Computed values

Q: What does r2SCAN give for Pb2Pd(SeO3)2Cl2 [P21/c]?
A: The formation energy relative to the convex hull is 0.0 meV atom⁻¹, the E_coh is 3.69 eV atom⁻¹, the crystal density is 5.84 g/cm3 and the spin-orbit-corrected formation energy per atom is -0.989 eV atom⁻¹.
Experimentally, Pb2Pd(SeO3)2Cl2 (monoclinic) has a density of 5.897 g/cm³ (calculated from X-ray cell).

Q: What does r2SCAN+rVV10 give for triclinic C2H18CdN2O12S2 [P-1]?
A: The formation energy relative to the convex hull is 53 meV atom⁻¹, the E_coh is 3.91 eV atom⁻¹ and the crystal density is 2.25 g/cm3.

Task: estimate the r2SCAN+rVV10 result for monoclinic C10H11BrO [P21].
Answer: formation energy relative to the convex hull 142 meV atom⁻¹, E_coh 4.81 eV atom⁻¹ and crystal density 1.74 g/cm3

Task: estimate the r2SCAN+rVV10 result for tetragonal Cs2SnBrCl3 [I4mm].
Answer: formation energy relative to the convex hull 24 meV atom⁻¹, E_coh 3.29 eV atom⁻¹, crystal density 3.57 g/cm3 and spin-orbit-corrected formation energy per atom -1.791 eV atom⁻¹

Q: What does r2SCAN give for monoclinic Cs3SrPu2O9 [Cm]?
A: The formation energy relative to the convex hull is 49 meV atom⁻¹, the E_coh is 4.88 eV atom⁻¹, the crystal density is 6.93 g/cm3 and the spin-orbit-corrected formation energy per atom is -2.560 eV atom⁻¹.

Q: What does r2SCAN+U give for Cu3B6O12·H2O [Fdd2]?
A: The formation energy relative to the convex hull is 21 meV atom⁻¹ and the crystal density is 4.09 g/cm3.

Task: estimate the r2SCAN+rVV10 result for CsAg2Br3 [Cmcm].
Answer: formation energy relative to the convex hull 21 meV atom⁻¹, E_coh 2.89 eV atom⁻¹ and crystal density 4.97 g/cm3

Q: What does r2SCAN+U+rVV10 give for trigonal RbNiRuBr6 [P312]?
A: The formation energy relative to the convex hull is 59 meV atom⁻¹ and the crystal density is 4.27 g/cm3.

Q: What does r2SCAN+U give for tetragonal RbK2Ni2F7 [I4/mmm]?
A: The formation energy relative to the convex hull is 4 meV atom⁻¹ and the crystal density is 3.97 g/cm3.

Task: estimate the r2SCAN result for CsGdTe3O8 [R-3].
Answer: formation energy relative to the convex hull 0.0 meV atom⁻¹, E_coh 4.43 eV atom⁻¹, crystal density 5.81 g/cm3 and spin-orbit-corrected formation energy per atom -1.782 eV atom⁻¹

Task: estimate the r2SCAN result for tetragonal GaCrNbO6 [P42nm].
Answer: formation energy relative to the convex hull 70 meV atom⁻¹, E_coh 5.68 eV atom⁻¹ and crystal density 5.53 g/cm3

Task: estimate the r2SCAN+rVV10 result for triclinic NaBrCl3 [P1].
Answer: formation energy relative to the convex hull 71 meV atom⁻¹, E_coh 2.19 eV atom⁻¹ and crystal density 2.53 g/cm3

Q: What does r2SCAN+rVV10 give for orthorhombic NpBr2Cl2 [Cmmm]?
A: The formation energy relative to the convex hull is 23 meV atom⁻¹, the E_coh is 3.97 eV atom⁻¹, the crystal density is 4.91 g/cm3 and the spin-orbit-corrected formation energy per atom is -1.862 eV atom⁻¹.

Q: What does r2SCAN give for orthorhombic AgHg2BS4 [Pmn21]?
A: The formation energy relative to the convex hull is 29 meV atom⁻¹, the E_coh is 3.00 eV atom⁻¹, the crystal density is 6.46 g/cm3 and the spin-orbit-corrected formation energy per atom is -0.284 eV atom⁻¹.

Q: What does r2SCAN give for hexagonal Ca3Si4 [P63/m]?
A: The formation energy relative to the convex hull is 0.0 meV atom⁻¹, the E_coh is 4.09 eV atom⁻¹ and the crystal density is 2.47 g/cm3.

Q: What does r2SCAN give for orthorhombic In2WO6 [Pnnm]?
A: The formation energy relative to the convex hull is 84 meV atom⁻¹, the E_coh is 5.29 eV atom⁻¹, the crystal density is 7.05 g/cm3 and the spin-orbit-corrected formation energy per atom is -1.966 eV atom⁻¹.